Calculated properties

When FrMnSb in P4/nmm, #129 is calculated with SOGGA, the magnetization M is 0.00 Bohr magnetons per atom.
We ran r2SCAN+rVV10 on tetragonal Nb5Te4(100)/cubic ZrO2(110) (remark: this method failed a lab check: work of separation) and found that its work of separation W_sep is 0.45 J/m2.
We ran LDA on a neutral aluminum-on-antimony antisite in Al6As5Sb in Pmm2, #25 (72-atom cell, from the pure elements) (remark: doubtful: it includes the strain energy of another functional's geometry) and found that its formation energy E_f is 2.42 eV.
When CoRh2Ga8 in C2/m, #12 is calculated with r2SCAN, the DOS(EF) is 0.35 per eV per atom.
We ran r2SCAN+rVV10 on Cu2AlBr8 in P-1, #2 and found that its E above hull is 76 meV atom⁻¹, its E_coh is 2.78 eV/atom and its density is 4.56 g/cc.
When Nb2Sn2S7Se in P3m1, #156 is calculated with rev-vdW-DF2, the E_form is -0.65 eV/atom.
When LaNiIn5 in P4/mmm, #123 is calculated with r2SCAN (remark: metallic, and in good metals electrons carry most of the heat), the ratio of bulk to shear moduli (K/G) is 2.13, the P-wave velocity VP is 3.73 km/s, the transverse speed of sound is 2.00 km/s, the Debye-averaged speed of sound is 2.23 km/s, the characteristic Debye temperature Θ is 232 K and the amorphous limit of the lattice thermal conductivity is 0.52 W/(m·K).
When Zn(0001)/Mo2C(111) (ζ-Fe2N structure) is calculated with r2SCAN+rVV10, the work of separation W_sep is 2.53 J/m2, the work of adhesion (limited to the metal's work of cohesion) is 1.15 J/m2, the equilibrium wetting angle θeq is 0 degrees and the metal–substrate distance is 1.49 Å.